DFT results

- Y2Ir2Zn15 (space group R-3m): r2SCAN states at the Fermi level 0.28 per eV per atom